crystal & space group & theory & result \\
\hline
PtNiSi$_2$ & Pmn2$_1$, orthorhombic & DFT (PBE) & unit-cell volume 111.0 Å³; number of atoms in the cell 8; volume per atom 13.88 Å³ \\
Au$_4$In$_7$Sb & P-43m, cubic & DFT (PBEsol) & unit-cell volume 284.2 Å³; number of formula units Z 1; volume per atom 23.68 Å³ \\
TiWN$_2$ & P4/mmm, tetragonal & DFT (PBEsol) & unit-cell volume 38.57 Å³; number of formula units Z 1 \\
Sr2MgBiO6 & Fm-3m & DFT (PBE) & unit-cell volume 563.6 Å³; number of atoms in the cell 40 \\
NiPt$_5$Fe$_2$ & I4/mmm, tetragonal & HSE06 hybrid DFT & unit-cell volume 229.3 Å³; number of atoms in the cell 16 \\
ScNiIrSi$_3$ & I4/mmm, tetragonal & r2SCAN meta-GGA & unit-cell volume 359.8 Å³; number of formula units Z 4 \\
Eu$_2$CrTaO$_6$ & P2$_1$/c, monoclinic & DFT (PBE) & unit-cell volume 246.6 Å³; number of atoms in the cell 20 \\
ZnPbSi & F-43m & WC & unit-cell volume (Z = 4) 276.7 Å³; volume per atom 23.05 Å³ \\
Fe$_{21}$Pd$_7$N$_6$ & R-3, rhombohedral & r2SCAN meta-GGA & unit-cell volume (hexagonal axes) 1179 Å³; number of atoms in the cell 102 \\
Zr$_2$AgAuZn$_2$ & Amm2, orthorhombic & r2SCAN meta-GGA & unit-cell volume 212.3 Å³; number of atoms in the cell 12 \\
Ho2Co3C6 & Cmmm & DFT (PBE) & unit-cell volume 202.6 Å³; number of formula units Z 2 \\
BaFeRuO6 & P312 & PET-OMat-S (machine-learned potential) & unit-cell volume 136.8 Å³; number of formula units Z 1; volume per atom 15.20 Å³ \\
YZrRe$_3$Ir & P6$_3$mc, hexagonal & r2SCAN meta-GGA & unit-cell volume 213.1 Å³; number of formula units Z 2 \\
tetragonal CsPb$_2$Cl$_5$ & - & SevenNet-0+D3(BJ) (machine-learned potential) & unit-cell volume 976.7 Å³; number of atoms in the cell 32 \\
ZrTaSe2Te2 & P-3m1 & r2SCAN+rVV10+SOC & unit-cell volume (6 atoms) 157.6 Å³; volume per atom 26.26 Å³ \\
AgAuBr$_2$ & C2/m, monoclinic & vdW-DF-cx & unit-cell volume 223.3 Å³; number of atoms in the cell 8; volume per atom 27.91 Å³ \\